Compound & Symmetry & Theory & Energy separation ΔE to the next valence band [eV] \\
\hline
tetragonal Mg3SrGeN4 & I4_1/a & r2SCAN meta-GGA & 0.00 \\
triclinic C14H13BClF2N3O & P-1 & r2SCAN+rVV10 & 0.25 \\